Simulation summary

* amorphous Zr0.9Ta0.1O2.05/AlGaAs2 interface: dielectric-dependent PBE0 (remark: a learned potential made the glass; this method failed its lab check) calculated insulator gap 5.442 eV
* amorphous Al0.9Hf0.1O1.13N0.28 on GaN: dielectric-dependent PBE0 (remark: a learned potential made the glass) calculated insulator gap 5.709 eV
* amorphous Al0.5Si0.5N1.17/GaN interface: dielectric-dependent PBE0 (remark: a learned potential made the glass) calculated insulator gap 4.263 eV
* amorphous Be0.8Ti0.2O1.03N0.11/GaN interface: dielectric-dependent PBE0 (remark: a learned potential made the glass) calculated insulator gap 5.594 eV
* amorphous SiZnO3 on GaN: dielectric-dependent PBE0 (remark: a learned potential made the glass) calculated insulator gap 6.406 eV
* amorphous Ta2O5/InAlAs2 interface: dielectric-dependent PBE0 (remark: a learned potential made the glass; this method failed its lab check) calculated insulator gap 5.679 eV
* amorphous Sc0.8Mg0.2O1.4/4H-SiC interface: dielectric-dependent PBE0 (remark: a learned potential made the glass) calculated insulator gap 5.96 eV
* amorphous La0.6Ga0.4O1.5/WS2 monolayer interface: dielectric-dependent PBE0 (remark: a learned potential made the glass; this method failed its lab check) calculated insulator gap 5.360 eV
* amorphous Y2Zr2O7/Si3Ge interface: dielectric-dependent PBE0 (remark: a learned potential made the glass; this method failed its lab check) calculated insulator gap 5.727 eV
* amorphous Al0.9P0.1O1.6/4H-SiC interface: dielectric-dependent PBE0 (remark: a learned potential made the glass) calculated insulator gap 7.581 eV
* amorphous Zn0.7La0.3O0.84N0.21/4H-SiC interface: dielectric-dependent PBE0 (remark: a learned potential made the glass) calculated insulator gap 3.027 eV
* amorphous Zn0.8Ga0.2O1.1/GaN interface: dielectric-dependent PBE0 (remark: a learned potential made the glass) calculated insulator gap 3.427 eV